First-principles data

Mg<sub>2</sub>SrN<sub>2</sub> (P-3m1) (under biaxial strain of +1.6% in the (0001) plane) was studied in PBEsol on HSE06 bands with spin–orbit coupling, where its 300 K electron mobility averaged over x, y and z equals 323.3 cm² V⁻¹ s⁻¹, its directionally averaged electron mobility in the plane of the applied strain at T = 300 K equals 302.4 cm² V⁻¹ s⁻¹ and its μ<sub>e</sub> at 300 K (⊥ strained plane) equals 365.0 cm² V⁻¹ s⁻¹.